| crystal | space group | theory | V 3d PDOS at E_F (states/eV/V atom) | Ru 4d PDOS at E_F (states/eV/Ru atom) | Ge 4s PDOS at E_F (states/eV/Ge atom) | Ge 4p PDOS at E_F (states/eV/Ge atom) |
|---|---|---|---|---|---|---|
| RuV2Ge | No. 40 | r2SCAN | 0.76 | 0.47 | 0.010 | 0.10 |